Calculated properties

We ran r²SCAN on Zr$_2$InB$_2$ (space group Cmmm, #65) and found that its average interband contribution to Im(ε) in the 800–2500 nm range is 20.